With PET-MAD-S 1.6 (machine-learned potential), we obtain for Ta<sub>3</sub>W<sub>5</sub> (Im-3m, No. 229) a cell volume (Z = 2) of 265.9 Å³ and a volume per atom of 16.62 Å³.
Calculations on PdAu<sub>2</sub>In<sub>2</sub>Sb (P-4m2, No. 115) with PET-MAD-S 1.6 (machine-learned potential) yield a cell volume of 134.9 Å³ and a number of atoms in the cell of 6.
Calculations on AuAlSnSe4 (I-4) with HSE06 yield a cell volume of 375.7 Å³ and a number of formula units Z of 2.
With MACE-MPA-0 (machine-learned potential), we obtain for magnesioferrite (MgFe<sub>2</sub>O<sub>4</sub>) (remark: not the ground state) a cell volume (Z = 8) of 636.8 Å³.
Calculations on Sn2GeSi (Pm) with PET-OMAD-S (machine-learned potential) yield a cell volume (16 atoms) of 441.2 Å³.
Calculations on RbAlSiTe4 (P4/nbm) with r2SCAN+rVV10 yield a cell volume (Z = 2) of 514.9 Å³.
Calculations on Ge<sub>3</sub>Hf<sub>3</sub>N<sub>8</sub> (R3, No. 146) with PBE yield a cell volume (hexagonal axes) of 572.1 Å³ and a number of formula units Z of 3.
With HSE06, we obtain for Au<sub>2</sub>Ag<sub>8</sub>InSn (Cm, No. 8) a cell volume of 444.7 Å³, a number of atoms in the cell of 24 and a volume per atom of 18.53 Å³.
With PBEsol, we obtain for AgAlSe<sub>2</sub> (R-3m, No. 166) a cell volume (hexagonal axes) of 273.4 Å³, a number of atoms in the cell of 12 and a volume per atom of 22.78 Å³.
With HSE06, we obtain for Mg<sub>3</sub>SSe<sub>2</sub> (Cc, No. 9) a cell volume (Z = 4) of 599.6 Å³.
With SevenNet-l3i5 (machine-learned potential), we obtain for Sc<sub>6</sub>SnGeSe<sub>4</sub> (C2/m, No. 12) a cell volume (24 atoms) of 514.1 Å³.
With rVV10, we obtain for tetragonal SnHfTe2 (P4mm, #99) a cell volume (4 atoms) of 110.1 Å³.
Calculations on Hg<sub>2</sub>HfF<sub>8</sub> (Cc, No. 9) with HSE06 yield a cell volume (Z = 4) of 586.1 Å³.
With r2SCAN, we obtain for BeSiO<sub>3</sub> (Pbcm, No. 57) a cell volume (20 atoms) of 209.4 Å³.
Calculations on MgHg<sub>3</sub>STe<sub>3</sub> (Cm, No. 8) with SG4 yield a cell volume of 503.2 Å³ and a number of atoms in the cell of 16.
With SevenNet-0 (machine-learned potential), we obtain for spinel Cu2GeO4 (I41/amd) a cell volume (Z = 4) of 323.9 Å³.